DFT results

r2SCAN predicts that Zr3Nb2Sn3 in I4/m has a unit-cell volume (Z = 4) of 675.5 Å³.
r²SCAN+rVV10 gives Rb3BS3 in P21/c a unit cell volume of 813.1 Å³, a number of formula units Z of 4 and a volume per atom of 29.04 Å³.
HSE06 gives Ru7Sn3 in C2/m a volume of the conventional unit cell of 304.0 Å³ and a number of formula units Z of 2.
MACE-MPA-0 (machine-learned potential) predicts that sillimanite (Al2SiO5) has a volume of the unit cell (32 atoms) of 343.6 Å³.
r2SCAN predicts that LuNiC2 in P4/nmm has a unit cell volume of 86.88 Å³ and a number of atoms in the cell of 8.
r2SCAN predicts that LaRuZn2 in P21/m has a unit cell volume of 153.5 Å³ and a number of formula units Z of 2.
GFN1-xTB (tight binding) predicts that InAl4BP6 in Cm has a cell volume of 496.3 Å³, a number of formula units Z of 2 and a volume per atom of 20.68 Å³.
GAM gives TaZr2W2Mo in Amm2 a conventional cell volume of 217.7 Å³ and a number of atoms in the cell of 12.
HSE06 predicts that Ga2Al2PSbAs2 in Fmm2 has a conventional cell volume of 756.6 Å³ and a number of atoms in the cell of 32.
r2SCAN predicts that Sc2FeC2 in C2/m has a volume of the unit cell (Z = 4) of 267.6 Å³ and a volume per atom of 13.38 Å³.
HSE06 gives Sn2SeTe in R-3m a cell volume (hexagonal axes) of 709.5 Å³ and a number of formula units Z of 6.
r²SCAN+rVV10 predicts that SrMgGeF6 in Pmn21 has a cell volume V of 251.6 Å³ and a number of atoms in the cell of 18.
PBE predicts that WHfO4 in Cmmm has a cell volume V of 146.1 Å³, a number of formula units Z of 2 and a volume per atom of 12.18 Å³.
r2SCAN gives MnNi2Al3 in Cmmm a volume of the unit cell of 149.2 Å³ and a number of atoms in the cell of 12.
r2SCAN gives MgBeSn2As4 in I-4 a volume of the conventional unit cell of 397.1 Å³ and a number of atoms in the cell of 16.
r2SCAN predicts that ScZrPdIn in P4mm has a unit cell volume of 80.68 Å³ and a number of atoms in the cell of 4.
r²SCANh gives Y6BiS3 in P21/m a unit cell volume of 514.0 Å³, a number of atoms in the cell of 20 and a volume per atom of 25.70 Å³.
r²SCAN+SOC gives Ti3TaN in Pm-3m a unit cell volume of 72.10 Å³ and a number of formula units Z of 1.
r2SCAN gives HfTi2NbN4 in P3m1 a unit cell volume (Z = 1) of 82.66 Å³ and a volume per atom of 10.33 Å³.
MACE-MPA-0 (machine-learned potential) predicts that MgCdZn2O4 in Pm has a unit cell volume (8 atoms) of 139.3 Å³.
r2SCAN predicts that MgPbSn2Se4 in P2/m has a unit-cell volume of 211.0 Å³, a number of formula units Z of 1 and a volume per atom of 26.38 Å³.
PET-MAD-S 1.6 (machine-learned potential) predicts that ordered Ga0.8Al0.2N in I-4 has a unit cell volume of 223.6 Å³ and a number of atoms in the cell of 20.
r2SCAN gives pretulite (scandium phosphate) a unit cell volume of 251.8 Å³, a number of formula units Z of 4 and a volume per atom of 10.49 Å³.
r2SCAN predicts that Mg (magnesium) in Im-3m has a unit cell volume of 45.04 Å³ and a number of atoms in the cell of 2.
MACE-MPA-0 (machine-learned potential) predicts that Li2ZrWO6 in R3 has a unit cell volume (hexagonal axes, 30 atoms) of 338.6 Å³.
LDA gives NaIn3P2Se2 in P-4m2 a volume of the unit cell (8 atoms) of 214.3 Å³.
PBE predicts that TaCl4 (tantalum tetrachloride) in C2/m has a unit-cell volume (Z = 4) of 629.2 Å³.
r2SCAN gives HfOsBe in P-62m a volume of the conventional unit cell (9 atoms) of 127.3 Å³ and a volume per atom of 14.14 Å³.
r2SCAN predicts that Cu5ZnGe in C2/c has a cell volume V of 352.8 Å³, a number of formula units Z of 4 and a volume per atom of 12.60 Å³.
r²SCAN+rVV10 predicts that Mg3ICl5 in P31m has a unit cell volume of 223.5 Å³ and a number of atoms in the cell of 9.
r2SCAN gives MgCdS2O8 in Amm2 a unit cell volume of 282.0 Å³ and a number of formula units Z of 2.
PW91 predicts that In2NAs in Pmn21 has a unit cell volume of 174.4 Å³, a number of formula units Z of 2 and a volume per atom of 21.79 Å³.